DFT results

Calculations on La4Bi2Sb in I-42d with r2SCAN+rVV10 yield an energy above hull of 17 meV/atom, a cohesive energy of 4.74 eV/atom, a states at Fermi level of 0.93 per eV per atom, an unenhanced Sommerfeld coefficient of 15.33 mJ/(mol K²), a density of 7.73 g/cm³ and a formation energy with spin-orbit coupling of -1.185 eV/atom.